Within PET-OMAD-S (machine-learned potential), ordered Zn₀.₅Cd₀.₅Te (P4̄m2, tetragonal) is found to have a B_0 of 42 GPa.
PdAuSn (I4/mmm) was studied in GGA-PBE, where its B_0 equals 105 GPa.
Sr₂Cr(BO₃)₂ (C2/m, monoclinic) was studied in r2SCAN+rVV10, where its B_0 equals 87 GPa.
Within GGA-PBEsol, Nb₃Ir (Pm3̄n, cubic) is found to have a B_0 of 241 GPa.
Within r2SCAN+rVV10, half-Heusler ScNiSb (F-43m) is found to have a B_0 of 116 GPa.
Within PET-OMAD-S (machine-learned potential), hcp Li (P63/mmc) is found to have a B_0 of 13 GPa. As measured, Li (bcc, Im-3m) has a bulk modulus of 12 GPa.
Within r²SCAN, ordered TaNiGe₀.₂₅Si₀.₇₅ (Pm, monoclinic) is found to have a B_0 of 232 GPa.
Within GGA-PBEsol, WMoAgAl5 (P4/mmm) is found to have a B_0 of 155 GPa.
Within PET-OMAD-S (machine-learned potential), wurtzite ZnTe is found to have a B_0 of 48 GPa. As measured, ZnTe (cubic ZnS type, F-43m) has a bulk modulus of 51 GPa (mean cation polyhedral modulus, equals crystal's by symmetry).
Ca₃MgS₄ (Pm3̄m, cubic) was studied in GGA-PBEsol, where its B_0 equals 65 GPa.
cubic SrF₂ was studied in GGA-PBEsol, where its B_0 equals 73 GPa. When it is measured, the bulk modulus is 74 GPa.
Within GGA-PBEsol, full-Heusler TiFe₂Sn is found to have a B_0 of 207 GPa.
GdNiPb (Pnma, orthorhombic) was studied in r²SCAN, where its B_0 equals 88 GPa.
Within r²SCAN, ScAl (Cmcm) is found to have a B_0 of 79 GPa.
L21 ZrCu₂Al was studied in GGA-PBEsol, where its B_0 equals 142 GPa.
ordered Hf₀.₅Ti₀.₅C (P4/mmm, tetragonal) was studied in r²SCAN, where its B_0 equals 247 GPa.